crystal; symmetry; case; expt.; functional; result
Th2Os3Al9; Cmcm; -; -; r²SCAN; theoretical band gap E_g 0.00 eV
monoclinic Sr2CdUO6; P2_1/c; -; -; HSE; "theoretical E_g (direct) 3.88 eV; crystallographic density D_x 6.91 g/cm^3"
orthorhombic LaCrS3; Pnma; -; LaCrS3 (triclinic): density = 4.24 g/cm³ (single crystal, X-ray density); r²SCAN; "crystallographic density D_x 4.81 g/cm^3; energy above the convex hull of competing phases -21 meV/atom; energy of cohesion 5.06 eV/atom"
cubic Ag3OI; Pm-3m; -; -; MACE-MPA-0 (machine-learned potential); volume per atom 19.8 Å3/atom
tetragonal LiSrAuSnP; P4/nmm; pair: Au Li; -; a learned potential, in random cells that it relaxed and DFT didn't; ordering energy from a machine-learned potential 91 meV/atom
α-tin; Fd-3m; +0.8% biaxial strain parallel to (110); "unstrained Sn (I41/amd): transverse speed of sound = 1.67 km/s (298 K); unstrained Sn (gray, Fd-3m): Debye temperature = 210 K; unstrained Sn (white, I41/amd): longitudinal speed of sound = 3.3 km/s (298 K)"; GGA-PBEsol; "polycrystalline longitudinal elastic wave velocity v_l 3.519 km s⁻¹; transverse sound velocity v_t of the polycrystalline aggregate 1.976 km s⁻¹; Θ_D (elastic) 199.5 K"
monoclinic Nd4N2Se3; C2/c; -; -; r²SCAN; enthalpy of formation -2.01 eV/atom
trigonal MnBr2 (manganese(II) bromide); P-3m1; -; -; r2SCAN+U; "hole effective mass in the lightest direction 1.63 m₀; separation ΔE between the top valence band and the next lower band at the hole band edge 0.00 eV"
rhombohedral Sr2N (strontium subnitride); R-3m; -; -; r2SCAN+rVV10; "crystallographic density D_x 3.57 g/cm^3; energy above the convex hull of competing phases -92 meV/atom; energy of cohesion 3.62 eV/atom; D(E_F) 0.29 per eV per atom"
cubic CsK2Sb (cesium potassium antimonide); Fm-3m; at p = 1.5 GPa; -; PET-OMat-S+D3(BJ) (machine-learned potential); volume per atom 36.1 Å3/atom
tetragonal KNiAuF6; I-4m2; -; -; r2SCAN+U; enthalpy of formation -1.92 eV/atom
hexagonal TbPtP; P-6m2; (11-22) surface plane; -; r²SCAN; E_surf 1.29 J m⁻²